First-principles data

DFT (r2SCAN) predicts that Zr2Nb2Pt (space group I4/mmm) has a density of states at the Fermi level of 0.89 per eV per atom. DFT (r2SCAN) gives Hf2Ti3As2 (space group C2/m) a density of states at the Fermi level of 0.64 per eV per atom. DFT (r2SCAN) gives Au5Sb (space group P-62m) a density of states at the Fermi level of 0.27 per eV per atom. DFT (r2SCAN) gives CaY2Ir9 (space group R-3m) a density of states at the Fermi level of 0.87 per eV per atom. DFT (r2SCAN) predicts that Pt8AuB5 (space group C2/m) has a density of states at the Fermi level of 0.19 per eV per atom. r2SCAN+rVV10 predicts that V2MoTe6 (space group C2/m) has a density of states at the Fermi level of 0.18 per eV per atom. DFT (r2SCAN) gives Sc3Ni2Ir (space group P-3m1) a density of states at the Fermi level of 0.57 per eV per atom. DFT (r2SCAN) predicts that La2CoGa (space group Cmcm) has a density of states at the Fermi level of 0.65 per eV per atom. DFT (r2SCAN) gives EuMnOTe2 (space group C2/m) a density of states at the Fermi level of 0.87 per eV per atom. DFT (r2SCAN) gives NbAuGa (space group P21/m) a density of states at the Fermi level of 0.35 per eV per atom. DFT (r2SCAN) gives Ag3In2Sn (space group Cmcm) a density of states at the Fermi level of 0.37 per eV per atom. DFT (r2SCAN) predicts that La2Pt4As3P (space group P-4m2) has a density of states at the Fermi level of 0.27 per eV per atom.